Simulation summary

chalcopyrite ZnSnSb2 (110) on a γ-AgI (110) substrate was studied in r²SCAN+rVV10, where its interfacial work of separation equals 0.68 J/m², its shortest interatomic distance across the interface equals 2.66 angstrom and its interfacial dipole step Δ_dip equals -0.36 eV.
NiPdAu2O4 (C2/m) was studied in r²SCAN+U, where its shear elastic modulus equals 48.1 GPa, its Young modulus equals 131 GPa, its Poisson's coefficient ν equals 0.37, its ρ equals 10.4 g/cm^3, its B equals 152 GPa and its universal anisotropy index (5G_V/GR + KV/KR − 6) equals 1.4.
C9H11NOS (P-1) was studied in r²SCAN + spin-orbit coupling, where its spin splitting of the valence band equals 0.00 meV, its VB spin-splitting coefficient α equals 0.00 eV Å, its conduction-electron spin splitting equals 0.00 meV and its k-linear conduction-band spin-splitting coefficient equals 0.00 eV Å.
Within DFT (r2SCAN), Ni3Pt4Cu (Pmma) is found to have a volume magnetization μ0M of 0.45 T and a spin polarization ratio at the Fermi level of -54 %.
Within r²SCAN+rVV10, Na3TaS2Se2 (Fmm2) is found to have an orientationally averaged effective hole mass (harmonic average) of 0.734 m₀.
Within r²SCAN+rVV10, Y2PtSb (Amm2) is found to have an ε2^inter(3 eV) of 14 and an ε2^inter(5 eV) of 9.2.
Within hybrid DFT (HSE06), NbWS4 (C2/m) is found to have a near-Fermi-level density of states (DOS, window half-width ≈ 0.2 eV) of 0.417 states/eV per atom.
Ni2FeGa (Fm-3m) was studied in DFT (r2SCAN), where its formation energy equals -0.23 eV/atom.
Within DFT (r2SCAN), antiperovskite Mn3InN is found to have a lowest zone-center optical phonon frequency (negative if imaginary) of 156.8 cm⁻¹.
Within r²SCAN + spin-orbit coupling, electrons in CuScTe2 (C2/m) (remark: The undoped crystal's own electrons and holes change the coefficient by 10 μV/K or more up to 10¹⁹ per cm³ at 300 K, up to 10²⁰ at 600 K and up to 10²⁰ at 900 K, and the second set's often at heavier doping and lower temperature too. Those values, of which some even have their sign reversed, hang on the gap, and on giving electrons and holes the same relaxation time. r2SCAN usually makes a gap too narrow. HSE06 gives these bands a gap of 0.48 eV) is found to have a maximum S²σ/τ at 300 K of 14 ×10¹⁰ W/(m K² s), a maximum S²σ/τ at 600 K of 41 ×10¹⁰ W/(m K² s) and a maximum S²σ/τ at 900 K of 62 ×10¹⁰ W/(m K² s).
Within r²SCAN+rVV10, hexagonal Zr (10-11) on an orthorhombic Pd2B (010) substrate is found to have an interfacial work of separation of 3.68 J/m², a shortest interatomic distance across the interface of 2.46 angstrom and a contact potential across the interface of -0.843 eV.
tellurium (Pm-3m) was studied in hybrid DFT (HSE06), where its near-Fermi-level density of states (DOS, window half-width ≈ 0.2 eV) equals 0.464 states/eV per atom and its average Fermi velocity equals 18.71 10⁵ m/s.
Within r²SCAN+U, Ca3Cd3CoO8 (R-3m) is found to have an average spin moment ms per Co site including the moments it induces of 1 μB.
NdFe4Al8 (I4/mmm) was studied in DFT (r2SCAN), where its mean imaginary dielectric constant ε₂ due to interband transitions at wavelengths of 800 to 2500 nm equals 32.
Within r²SCAN+SOC, an Ag_Cu center in V5Cu (C2/m) (1 in 4) is found to have a near-Fermi-level density of states (DOS, window half-width ≈ 0.4 eV) of 1.090 states/eV per atom.
TiRuRhGa (F-43m) was studied in hybrid DFT (HSE06), where its computed VBM–CBM gap equals 0.11 eV.
Within DFT (r2SCAN), K2HI2O6Cl (Pca2_1) is found to have a distance to the convex hull of 0.0 meV per atom, an E_coh of 3.08 eV/atom, a ρ of 3.64 g/cm^3 and a SOC-corrected formation energy of -0.997 eV/atom.
Mg3AgAu2 (P-3m1) was studied in DFT (r2SCAN), where its formation energy equals -0.49 eV/atom.
Within r²SCAN with HSE06 band edges, a V_F center in Ca5(BO3)3F (Cm) is found to have a free-to-bound emission linewidth at 300 K (hole capture in charge state 0) of 0.64 eV.
Rb5AuAs2 (P63/mmc) was studied in r²SCAN+rVV10, where its formation energy equals -0.52 eV/atom.
Within DFT (r2SCAN), MgZn10Ga2 (Fmmm) is found to have a width of the energy range where the principal components of Re ε differ in sign of 0.00 eV and a mean imaginary dielectric constant ε₂ due to interband transitions at wavelengths of 800 to 2500 nm of 112.
Within DFT (r2SCAN), BaSr2Ge3O9 (P-1) is found to have a bulk modulus divided by modulus of rigidity of 1.97, a longitudinal speed of sound of 4.90 km s⁻¹, a sound velocity vT (shear mode) of 2.69 km s⁻¹, an average sound velocity of 3.00 km s⁻¹, a T_Debye of 358 K and a minimum lattice thermal conductivity κ_min of 0.92 W/m-K.
Within hybrid DFT (HSE06), germanium diarsenide (Pa-3) is found to have a mean atomic volume of 20.4 A^3/atom.
Within DFT (r2SCAN), the (100) surface of half-Heusler MnNiSb (F-43m) (ending in MnSb over Ni) is found to have a work function φ of 4.26 eV.